First-principles data

Q: What does r²SCAN give for Lu2AgAl3 (space group R-3m)?
A: The net moment per formula unit is 0.00 μB.

Task: estimate the PBE result for CoFeSi (space group No. 62).
Answer: magnetic moment per formula unit 2.38 μB

Q: What does r2SCAN+rVV10 give for CdIBr (space group No. 12)?
A: The M_tot per f.u. is 0.00 μB.

Task: estimate the PBE0 result for Li3NiCoMnO6 (space group C2) (remark: in its own antiferromagnetic order).
Answer: M_tot per f.u. 0.00 μB

Q: What does r²SCAN give for Sn5InCo3 (space group No. 191)?
A: The total magnetic moment per formula unit is 1.28 μB.

Task: estimate the r²SCAN result for Mg2RhH6 (space group Fm-3m).
Answer: net magnetisation 0.00 μB per formula unit

Task: estimate the r²SCAN result for InVO2 (space group No. 166) (remark: another spin order may be lower).
Answer: magnetic moment per formula unit 1.84 μB

Task: estimate the r²SCAN result for Al4Ag8Y (space group No. 139).
Answer: net moment per formula unit 0.00 μB